DFT results

According to DFT-r2SCAN, ZrMnSb2 (space group C2/m) has a D(E$_F$) of 0.38 per eV per atom.
At the DFT-r2SCAN level, orthorhombic Ti$_3$FeIr$_2$GaAl$_2$ (space group Amm2) shows a D(E$_F$) of 0.30 per eV per atom.
According to DFT-r2SCAN, hexagonal EuCo$_2$Al$_9$ (10$\bar{1}$0) (space group P6/mmm) (top layer a half layer of EuAl, then 2 Al) has a displacement of surface europium atoms away from the middle of the slab of -0.64 Å and a displacement of surface aluminum atoms away from the middle of the slab of 0.12 Å.
At the r2SCAN+rVV10 level, CsLa2CuTeS3 (space group Cmcm) shows a vibrational contribution to the free energy at 50 K of 25 meV atom⁻¹, a vibrational contribution to the free energy at 100 K of 19 meV atom⁻¹, a vibrational contribution to the free energy at 200 K of -6 meV atom⁻¹, a vibrational contribution to the free energy at 298 K of -41 meV atom⁻¹, a vibrational contribution to the free energy at 600 K of -195 meV atom⁻¹ and a vibrational contribution to the free energy at 1000 K of -457 meV atom⁻¹.
According to DFT-r2SCAN, tetragonal BaPd$_2$Ge$_2$ (space group P4/nmm) has a R at λ = 450 nm of 38 %, a R at λ = 550 nm of 62 %, a R at λ = 633 nm of 67 % and a R at λ = 650 nm of 68 %.
According to PBE0, Heusler Ru$_2$MnSi (space group Fm$\bar{3}$m) has a spin contribution to the Mn magnetic moment of 3.70 μ_B.
At the DFT-r2SCAN level, orthorhombic Pd$_5$Pt$_6$Bi (space group Immm) shows a D(E$_F$) of 1.35 per eV per atom.
According to DFT-r2SCAN, monoclinic Ba$_3$BiRuIrO$_9$ (110) (space group Cc) (top layer BaBi$_{0.5}$ (out of Ba$_2$Bi$_2$), then O and 2 O, from the bulk band edges) has a surface electron affinity (EA) of 2.73 eV.